{"compound": "MnTiCl6 (manganese titanium chloride)", "space_group": "No. 148", "method": "MS2", "remark": "another spin order may be lower", "total magnetic moment per formula unit [μB]": 5.00}
{"compound": "Fe2PtNi", "space_group": "Cmmm", "method": "GGA-PBEsol", "remark": "another spin order may be lower", "total magnetic moment per formula unit [μB]": 6.59}
{"compound": "CoNiAs4 (cobalt nickel arsenide)", "space_group": "No. 10", "method": "r²SCAN", "total magnetic moment per formula unit [μB]": 0.00}
{"compound": "Pd4PbSb3 (palladium lead antimonide)", "space_group": "No. 187", "method": "r²SCAN", "total magnetic moment per formula unit [μB]": 0.00}
{"compound": "CuIrBr6 (copper iridium bromide)", "space_group": "No. 12", "method": "r2SCAN+D3(BJ)", "total magnetic moment per formula unit [μB]": 0.00}
{"compound": "Co2PdPt3 intermetallic", "space_group": "No. 123", "method": "r²SCAN", "total magnetic moment per formula unit [μB]": 5.62}
{"compound": "Cs3SbTe4", "space_group": "I-43m", "method": "r2SCAN+rVV10", "total magnetic moment per formula unit [μB]": 0.00}
{"compound": "Cd3BeS4", "space_group": "I-42m", "method": "r2SCAN+rVV10", "total magnetic moment per formula unit [μB]": 0.00}
{"compound": "Rb3ReH6", "space_group": "Fm-3m", "method": "GGA-PBEsol", "remark": "another spin order may be lower", "total magnetic moment per formula unit [μB]": 2.0}
{"compound": "UFe4Si4", "space_group": "I4/m", "method": "MS0", "remark": "not the ground state", "total magnetic moment per formula unit [μB]": 1.96}
{"compound": "La2CuInS5", "space_group": "Cmc21", "method": "r2SCAN+rVV10", "total magnetic moment per formula unit [μB]": 0.00}
{"compound": "Sr2WO5 (strontium tungsten oxide)", "space_group": "No. 33", "method": "r2SCAN+U", "total magnetic moment per formula unit [μB]": 0.00}
{"compound": "SrSbSe2F", "space_group": "No. 129", "method": "rev-vdW-DF2", "total magnetic moment per formula unit [μB]": 0.00}
{"compound": "Ca2RhOsO6 (calcium rhodium osmium oxide)", "space_group": "No. 14", "method": "r²SCAN", "total magnetic moment per formula unit [μB]": 0.00}
{"compound": "M'-terbium tantalate", "method": "r²SCAN", "remark": "4f moments left out", "total magnetic moment per formula unit [μB]": 0.00}
{"compound": "W2Co3Pt4 intermetallic", "space_group": "No. 12", "method": "TM", "total magnetic moment per formula unit [μB]": 3.27}